According to r²SCAN, Ba2Rh2Ge (#15) has a D(EF) of 0.68 per eV per atom. According to r²SCAN, DyNiZn (#189) has a D(EF) of 0.70 per eV per atom. According to r²SCAN, La3Au3Ga (C2/m) has a D(EF) of 0.88 per eV per atom. At the r²SCAN+rVV10 level, Ta3S2 (#139) shows a D(EF) of 0.36 per eV per atom. At the r²SCAN level, SrLaAg3 (Cmcm) shows a D(EF) of 0.55 per eV per atom. According to r²SCAN, PdRh2Te2 (#72) has a D(EF) of 0.29 per eV per atom. According to r²SCAN, Ni7InP2 (I4/mmm) has a D(EF) of 0.56 per eV per atom. At the r²SCAN level, Au3Zn2Al2 (C2/m) shows a D(EF) of 0.29 per eV per atom. According to r²SCAN, SrLaY2Co (#123) has a D(EF) of 0.81 per eV per atom. According to r²SCAN, Ca2MgZn3Sn4 (P-4m2) has a D(EF) of 0.21 per eV per atom. According to r²SCAN, LaAu2Al4Ge (#129) has a D(EF) of 0.19 per eV per atom. According to r²SCAN, Sc2Ag2Al (Cmmm) has a D(EF) of 0.68 per eV per atom. According to r²SCAN, VMoB2 (#38) has a D(EF) of 0.44 per eV per atom. At the r²SCAN level, Ba3TiIr2O9 (#194) shows a D(EF) of 0.26 per eV per atom. According to r²SCAN, La2ScAg (P4mm) has a D(EF) of 0.86 per eV per atom. At the r²SCAN level, MgRuP (#62) shows a D(EF) of 0.40 per eV per atom. According to r²SCAN, ScZrZn (I4mm) has a D(EF) of 1.13 per eV per atom. According to r²SCAN, Sc6Pd5Si (#65) has a D(EF) of 0.60 per eV per atom. At the r²SCAN level, La5CuIn4 (#123) shows a D(EF) of 0.77 per eV per atom. According to r²SCAN, Co6Al19 (#12) has a D(EF) of 0.27 per eV per atom. At the r²SCAN level, Sc4InC2Bi (#187) shows a D(EF) of 0.38 per eV per atom. According to r²SCAN, BaMnAgP (#129) has a D(EF) of 0.32 per eV per atom. At the r²SCAN+U level, La4Co3O10 (#42) shows a D(EF) of 0.060 per eV per atom. According to r²SCAN, Fe2NiPd6 (#69) has a D(EF) of 0.51 per eV per atom. According to r²SCAN, Y2Sc2Rh (#15) has a D(EF) of 0.96 per eV per atom. According to r²SCAN, LaCuGaAl2 (#44) has a D(EF) of 0.28 per eV per atom. At the r²SCAN level, Y6P5Br (#12) shows a D(EF) of 0.27 per eV per atom. At the r²SCAN level, BaAg2BiF8 (#31) shows a D(EF) of 0.59 per eV per atom. At the r²SCAN level, Y2CoPtAl4 (#38) shows a D(EF) of 0.59 per eV per atom. According to r²SCAN, BaCaPtSi3 (#69) has a D(EF) of 0.38 per eV per atom. According to r²SCAN, Pd6Te (#166) has a D(EF) of 0.67 per eV per atom. At the r²SCAN level, LaAuGe3 (#107) shows a D(EF) of 0.41 per eV per atom.